Calculated properties

Ti6NbZn5(001) surface (Cmmm, #65) (terminated by 3 Zn, with 3 Ti beneath) was studied in r2SCAN, where its vacuum work function equals 4.25 eV.
Within r²SCAN with HSE06 band edges, a substitutional Ce impurity at the Zn site in Zn3TeS2 (Cc, #9) (Wyckoff 4a (0.04, 0.24, 0.5), at the chemical potential limit that most favors the defect) (remark: further charges may be stable) is found to have a defect formation energy at mid-gap of 1.11 eV.